DFT results

According to PET-OMAD-S (machine-learned potential), ordered Ge<sub>0.375</sub>Si<sub>0.625</sub> [P-4m2, no. 115] has a lowest optical phonon at the zone centre (negative if imaginary) of 85.91 cm⁻¹, a mean linear thermal expansion coefficient at 300 K of 3.520 10⁻⁶/K, a mean Grüneisen parameter at 300 K of 0.499, a heat capacity at constant pressure at 300 K of 21.28 J/(mol K) and an entropy at 298.15 K of 24.49 J/(mol K). At the PET-OMAD-S (machine-learned potential) level, 2H-silver indium oxide (AgInO2) [P6<sub>3</sub>/mmc, no. 194] shows a lowest optical phonon at the zone centre (negative if imaginary) of 26.08 cm⁻¹, a mean linear thermal expansion coefficient at 300 K of 7.117 10⁻⁶/K, a thermal expansion coefficient across the c axis at 300 K of 10.34 10⁻⁶/K, a thermal expansion coefficient along the c axis at 300 K of 0.679 10⁻⁶/K, a mean Grüneisen parameter at 300 K of 1.051 and a heat capacity at constant pressure at 300 K of 83.24 J/(mol K).